Computed values

Task: estimate the r2SCAN+rVV10 result for IrO₂(100) on top of Ti₂InN(101̄0), lattice match 2.
Answer: W_sep 3.84 J m-2, shortest interatomic distance across the interface 1.87 Å and CPD 2.30 eV

Task: estimate the r2SCAN with HSE06 band edges result for Al_Sn in Ca₂SnO₄ (Pbam).
Answer: (2+/+) defect level above the top of the valence band 0.61 eV, (2+/+) defect level below the bottom of the conduction band 3.89 eV, (+/0) defect level above the top of the valence band 0.89 eV and (+/0) defect level below the bottom of the conduction band 3.61 eV

Task: estimate the DFT (r2SCAN) result for CaAlSiH (P3m1) (at 600 K).
Answer: median phonon group velocity (heat-carrying modes) 3.2 km s⁻¹

Q: What does DFT-PBEsol give for GaAl4N5 (Immm) (at 6 GPa)?
A: The lowest zone-center optical phonon frequency (negative if imaginary) is 176.4 cm^-1, the Tr(κ_L)/3 at room temperature is 34.85 W/m-K and the directionally averaged lattice thermal conductivity at room temperature without isotope scattering is 35.08 W/m-K.

Task: estimate the DFT (r2SCAN) result for Y₃CrSe₆ (Pnnm).
Answer: net magnetization 0.15 T

Q: What does DFT (r2SCAN) give for Ba₂Mn₂P₂N (C2/m)?
A: The minimum manganese–nitrogen bond distance d_min is 1.90 Å, the minimum manganese–phosphorus bond distance d_min is 2.41 Å and the minimum barium–nitrogen bond distance d_min is 2.86 Å.

Task: estimate the DFT (r2SCAN) result for BaGdZn₂Ge₂ (P6₃/mmc).
Answer: average volume per atom 24.0 Å³/atom

Task: estimate the DFT (r2SCAN) result for SrMg₄Ni (Pmma).
Answer: ΔE_f -0.07 eV/atom